TiRuIrGa (space group F-43m); r2SCAN meta-GGA; average second-order on-site IFC of Ti atoms: 203 N/m; average second-order on-site IFC of Ru atoms: 230 N/m; average second-order on-site IFC of Ir atoms: 239 N/m; average second-order on-site IFC of Ga atoms: 162 N/m
LuNb6Cl18 (space group R-3); r2SCAN+rVV10; average second-order on-site IFC of Lu atoms: 149 N/m; average second-order on-site IFC of Nb atoms: 288 N/m; average second-order on-site IFC of Cl atoms: 104 N/m
Ba3Sc2F12 (space group P4/mbm); r2SCAN meta-GGA; average second-order on-site IFC of Ba atoms: 103 N/m; average second-order on-site IFC of Sc atoms: 298 N/m; average second-order on-site IFC of F atoms: 95 N/m
La2Mn2O3Se2 (space group I4/mmm); r2SCAN meta-GGA; average second-order on-site IFC of La atoms: 176 N/m; average second-order on-site IFC of Mn atoms: 96 N/m; average second-order on-site IFC of O atoms: 132 N/m; average second-order on-site IFC of Se atoms: 79 N/m